DFT results

ordered MgTe0.5Se0.5 (I-42d, No. 122), F_Te defect
functional: DD-RSH-CAM
remark: further charges may be stable
transition level ε(-/+) measured from the VBM: 3.07 eV
transition level ε(-/+) measured down from the CBM: 0.94 eV